Computed values

Ni₃SbZn₂ in P3̄m1 was studied in DFT-r2SCAN, where its total DOS at the Fermi energy calculated with SOC equals 0.44 per eV per atom. Al₃CuNi₄ in P4/mmm was studied in DFT-r2SCAN, where its Ni 3d partial density of states at the Fermi level per eV per Ni atom equals 0.56, its Cu 3d partial density of states at the Fermi level per eV per Cu atom equals 0.11 and its Al 3p partial density of states at the Fermi level per eV per Al atom equals 0.25. Within r2SCAN + SOC, FrLaSe₃Zn in Cmcm is found to have a hole-band spin splitting of 0.00 meV, a valence-band spin-splitting strength αv of 0.00 eV Å, a spin-orbit-induced spin splitting in the conduction band of 0.00 meV and a spin-splitting parameter α of the conduction band of 0.00 eV Å. Cs₅O₆Re in C2/m was studied in DFT-HSE06, where its computed band gap equals 3.61 eV. Li₄P₂S₆ in P3̄m1 was studied in DFT-r2SCAN, where its ∂Eg/∂p equals -5.9 meV/GPa, its computed band-gap deformation potential dE_g/d ln V equals 0.21 eV, its computed logarithmic volume derivative of the minimum direct bandgap equals -0.06 eV and its bulk modulus B equals 36.6 GPa. orthorhombic CaCsI₃ in Pnma was studied in r2SCAN + SOC, where its r2SCAN band gap with spin-orbit coupling equals 4.17 eV. Zr incorporated on the Y sublattice (Zr(Y)) in BaF₂O₇Si₂Y₂ in P1̄ (site multiplicity 2, Wyckoff letter i, coordinates 0.17, 0.2, 0.62) was studied in r2SCAN with HSE06 band edges, where its no. of unpaired e⁻ (charge +1) equals 0.00, its no. of unpaired e⁻ (charge 0) equals 1 and its no. of unpaired e⁻ (charge -1) equals 2. CuNiZr₄ in Cmmm was studied in DFT-r2SCAN, where its softest optical mode frequency at q = 0 (negative if unstable) equals 60.18 cm^-1. Antisite Ta on the Lu sublattice (Ta(Lu)) in LuO₄Ta in I4₁/a was studied in r2SCAN with HSE06 band edges (remark: further charges may be stable), where its no-phonon line energy for hole trapping by the defect in charge state +1 equals 4.43 eV, its reorganization energy for hole capture by the q = +1 defect equals 0.81 eV, its average phonon energy ⟨ħω⟩ for hole trapping at a defect of charge +1 equals 83 meV, its S (Huang–Rhys, lower bound) for h⁺ capture at q = +1 equals 9.8, its classical barrier for nonradiative hole capture in charge state +1 equals 4.03 eV and its PL peak position for radiative hole capture by the +1 charge state equals 3.62 eV. K₂Si₈Sr₃ in P4̄3m was studied in DFT-r2SCAN, where its average volume per atom equals 29.3 A^3/atom. C16H12BrNO2 in P-1 was studied in r2SCAN+rVV10, where its ⟨V_Bader⟩(C) equals 10.1 Å3, its ⟨V_Bader⟩(H) equals 6.4 Å3, its ⟨V_Bader⟩(O) equals 16.3 Å3, its ⟨V_Bader⟩(N) equals 11.6 Å3 and its ⟨V_Bader⟩(Br) equals 31.7 Å3. Within DFT-r2SCAN, Ag₂SSe₃SiZn in Cm ((001) biaxial strain, ε = +2.4%) is found to have an electron effective mass m* of 0.15 m_e.